Q: What does DFT-PBEsol give for SrZrN2 (space group R-3m, no. 166)?
A: The absolute entropy at 298.15 K is 87.60 J/(mol K).

Task: estimate the r2SCAN+rVV10 result for VF5 (space group P212121, no. 19).
Answer: lattice vibrational entropy at 50 K 15.6 J/(mol K), lattice vibrational entropy at 100 K 44.4 J/(mol K), lattice vibrational entropy at 200 K 97.8 J/(mol K), lattice vibrational entropy at 298 K 140.4 J/(mol K), lattice vibrational entropy at 600 K 230.4 J/(mol K) and lattice vibrational entropy at 1000 K 303.0 J/(mol K)